With HSE06, we obtain for Cs$_{4}$ZnSnSb$_{2}$Te$_{2}$ (Pccm, No. 49) a conventional cell volume of 918.6 Å³ and a number of formula units Z of 2.

With r2SCAN, we obtain for NbRh (P4/mmm) a volume of the conventional unit cell of 31.27 Å³, a number of formula units Z of 1 and a volume per atom of 15.64 Å³.

With PET-MAD-S 1.6 (machine-learned potential), we obtain for AuCu$_{2}$Mg (F222, No. 22) a cell volume (Z = 4) of 230.5 Å³.

Calculations on Ta$_{2}$V$_{3}$C$_{5}$ (P$\bar{6}$m2, No. 187) with PBEsol yield a conventional cell volume (Z = 1) of 99.89 Å³.

Calculations on YPd6Ge (P4/mmm) with r2SCAN yield a unit cell volume of 128.0 Å³, a number of formula units Z of 1 and a volume per atom of 16.00 Å³.

With r²SCAN+SOC, we obtain for La$_{3}$YSn$_{4}$ (Cm, No. 8) a conventional cell volume (16 atoms) of 497.9 Å³ and a volume per atom of 31.12 Å³.

With r2SCAN, we obtain for BaCuIn$_{6}$ (P4/mmm, No. 123) a cell volume of 211.7 Å³ and a number of atoms in the cell of 8.

With r2SCAN, we obtain for Hf4TiZn5 (P4/mmm) a unit cell volume (10 atoms) of 171.6 Å³.